First-principles data

crystal, space group, theory, result
K2 O10 Pb1 Si4, "P-1, triclinic", r2SCAN meta-GGA, energy above the ground-state hull 0.0 meV atom⁻¹; E_coh 5.73 eV atom⁻¹; ρ 3.57 g/cm^3; formation energy with SOC -2.681 eV atom⁻¹
Ag2 Al1 Mg1 Zn1, "P3m1, trigonal", r2SCAN meta-GGA, real part of the dielectric constant at a wavelength of 633 nm 8.2; Im(ε) at 633 nm 16
chalcopyrite MgGeP2, -, r2SCAN meta-GGA, modulus of the germanium nuclear quadrupole coupling e²Qq/h 2.37 MHz; frequency of the uppermost Ge NQR line 0.396 MHz; V_zz(P) -9.13 ×10²¹ V/m²; asymmetry parameter η of the P EFG tensor 0.82
LaEr2In, P4/mmm, GGA-PBEsol, lattice parameter a 3.582 angstrom; ρ 8.181 g/cm^3; average distance from each atom to its closest neighbor 3.325 angstrom